Calculated properties

Task: estimate the r²SCAN result for Ag₄Zn₈Ge (silver zinc germanide) [Pmm2].
Answer: energy above hull 102 meV/atom, cohesive energy 2.03 eV/atom, states at Fermi level 0.28 per eV per atom, unenhanced Sommerfeld coefficient 8.5 mJ/(mol K²) and density 8.09 g/cm³